1. Hg3SnSeTe3 (space group P4/mmm), on the lattice of Pb3SnSeTe3: HSE06 lowest optical-branch frequency at the BZ center (negative for an imaginary mode) -77.55 cm⁻¹
2. C2H8CdI2N4Se2 (space group P21/c): SevenNet-l3i5+D3(BJ) (machine-learned potential) lowest optical-branch frequency at the BZ center (negative for an imaginary mode) 17.80 cm⁻¹
3. AsTe3 (space group P4/mmm): LDA lowest optical-branch frequency at the BZ center (negative for an imaginary mode) 48.86 cm⁻¹
4. In2BaCl2Br2 (space group C2/m): r2SCAN+rVV10 lowest optical-branch frequency at the BZ center (negative for an imaginary mode) 19.99 cm⁻¹